Simulation summary

AM05 run on ordered AlIn0.5Ga1.5AsN2 (P1, no. 1) finished: electron effective mass m* = 0.13 m_0
SCAN run on cubic perovskite TaKO3, -2.4% biaxial strain in the (001) plane finished: electron effective mass m* = 0.41 m_0; vs experiment: unstrained TaKO3 (perovskite, Pm-3m): electron mass 0.69 m_e
SCAN run on KO3Br (R3m, no. 160) finished: electron effective mass m* = 0.66 m_0
optB88-vdW run on BN (P-6m2), -1.5% biaxial strain in the (0001) plane finished: electron effective mass m* = 0.79 m_0